AgAl in I4₁/amd by PET-OMAD-S (machine-learned potential) → unit cell volume (Z = 4) 129.0 Å³
NiZnSi in P4₂/mmc by SevenNet-0 (machine-learned potential) → unit cell volume 85.39 Å³, number of formula units Z 2
calcium metavanadate (CaV₂O₆) in C2/m by r2SCAN+U → unit cell volume 221.2 Å³, number of formula units Z 2, volume per atom 12.29 Å³
Hg₄SnSe₅ in R3̄m by DFT-PBEsol → unit cell volume (hexagonal axes) 705.0 Å³, number of formula units Z 3
Mg₄Cd₄Te₃SSe₄ in P1 by PET-OMat-S (machine-learned potential) → unit cell volume 393.5 Å³, number of formula units Z 1
MnPd10 in C2/m by DFT-r2SCAN → unit cell volume 328.4 Å³, number of atoms in the cell 22, volume per atom 14.93 Å³
Li₂ZrWO₆ in R3 by PET-OMat-S+D3(BJ) (machine-learned potential) → unit cell volume (hexagonal axes, Z = 3) 324.7 Å³, volume per atom 10.82 Å³
HfRh3B in Pm-3m by WC → unit cell volume (5 atoms) 68.32 Å³
Pb₄SnS₄Te in R3m by MACE-MPA-0 (machine-learned potential) → unit cell volume (hexagonal axes) 852.5 Å³, number of formula units Z 3
Hf3ZrTi2Au3Cu3 in Cmm2 by DFT-PBEsol (remark: doubtful: it relaxed to a cell whose proportions differ from the given one's by over 8%) → unit cell volume 405.2 Å³, number of atoms in the cell 24
Sc₆O₃N₂ in C2/m by DFT-r2SCAN → unit cell volume (22 atoms) 269.9 Å³
Cu₆Mg₃Zn₄Al₄Se₁₆ in P1 by DFT-r2SCAN → unit cell volume 735.9 Å³, number of atoms in the cell 33, volume per atom 22.30 Å³
HfMn2Pt5 in I4/mmm by DFT-r2SCAN → unit cell volume 246.6 Å³, number of atoms in the cell 16
Hf₃CoIrCuInSb₂ in P3m1 by DFT-r2SCAN → unit cell volume 176.4 Å³, number of atoms in the cell 9
La₂Zn₂BN₃ in Immm by DFT-r2SCAN → unit cell volume (Z = 20) 2598 Å³, volume per atom 16.24 Å³
NbCoAl₁₀ in R3̄ by DFT-PBE → unit cell volume (hexagonal axes) 558.7 Å³, number of atoms in the cell 36